DFT results

[GGA-PBEsol] Sr₂Ca₂PBiO (space group #107): volume of the conventional unit cell = 358.5 Å³, number of atoms in the cell = 14, volume per atom = 25.61 Å³
[r²SCAN] V₄AuAlGe₂ (space group #187): volume of the conventional unit cell (8 atoms) = 116.4 Å³
[GGA-PBE] IrNi3Ge2Si2 (space group Pm): volume of the conventional unit cell = 109.9 Å³, number of atoms in the cell = 8
[r²SCAN+U] AcNiO₃ (space group #221): volume of the conventional unit cell = 59.60 Å³, number of formula units Z = 1, volume per atom = 11.92 Å³
[GGA-PBEsol] Ga2AlPSb2 (space group I-4m2): volume of the conventional unit cell = 246.8 Å³, number of formula units Z = 2, volume per atom = 20.57 Å³
[r²SCAN+rVV10] LiCaB₃As (space group #139): volume of the conventional unit cell (24 atoms) = 326.9 Å³, volume per atom = 13.62 Å³
[HSEsol] ScPt6Cd (space group P4/mmm): volume of the conventional unit cell = 123.1 Å³, number of atoms in the cell = 8, volume per atom = 15.39 Å³
[GGA-PBE] Dy3Co2Si2 (space group Pbcm): volume of the conventional unit cell (Z = 4) = 526.7 Å³
[HSE] TaRu₃Ga₂ (space group #123): volume of the conventional unit cell = 85.24 Å³, number of formula units Z = 1, volume per atom = 14.21 Å³
[GGA-PBE] pyrite-type platinum diarsenide: volume of the conventional unit cell (12 atoms) = 223.8 Å³
[PET-MAD-S 1.6 (machine-learned potential)] aluminium phosphide (space group #194): volume of the conventional unit cell = 77.83 Å³, number of atoms in the cell = 4, volume per atom = 19.46 Å³
[r²SCAN] Mn₂Co₂IrPdAl₂ (space group #115): volume of the conventional unit cell = 103.4 Å³, number of formula units Z = 1
[MACE-MPA-0 (machine-learned potential)] Li₂Bi₂ZrO₄Se₂ (space group #139): volume of the conventional unit cell = 347.3 Å³, number of formula units Z = 2
[PET-OMat-S (machine-learned potential)] Ruddlesden-Popper Ba₂ZrO₄: volume of the conventional unit cell = 243.4 Å³, number of formula units Z = 2
[rev-vdW-DF2] BiFeO₂S (space group #25): volume of the conventional unit cell = 76.16 Å³, number of atoms in the cell = 5, volume per atom = 15.23 Å³
[r²SCAN] Mn₅Si (space group #65): volume of the conventional unit cell = 158.4 Å³, number of formula units Z = 2
[GGA-PBEsol] SnGeO4 (space group P21/c): volume of the conventional unit cell = 129.0 Å³, number of formula units Z = 2, volume per atom = 10.75 Å³
[OFR2] SnGeAs₂ (space group #122): volume of the conventional unit cell = 390.7 Å³, number of formula units Z = 4
[GGA-PBEsol] Ga2Al4P3Sb3 (space group P-4m2): volume of the conventional unit cell = 292.1 Å³, number of formula units Z = 1, volume per atom = 24.34 Å³
[r²SCAN] Ba₃Tm₄O₉ (space group #146): volume of the conventional unit cell (hexagonal axes, 48 atoms) = 781.9 Å³
[r²SCAN] Ti8Ge4AlSnPb2 (space group C2/m): volume of the conventional unit cell = 616.1 Å³, number of formula units Z = 2, volume per atom = 19.25 Å³
[PET-OMAD-S (machine-learned potential)] cubic indium(III) nitride: volume of the conventional unit cell (8 atoms) = 124.3 Å³
[SevenNet-l3i5+D3(BJ) (machine-learned potential)] InScO₃ (space group #8): volume of the conventional unit cell (Z = 4) = 255.9 Å³, volume per atom = 12.80 Å³
[PET-MAD-S 1.6+D3(BJ) (machine-learned potential)] Cs₂LiInCl₆ (space group #123): volume of the conventional unit cell = 278.1 Å³, number of formula units Z = 1, volume per atom = 27.81 Å³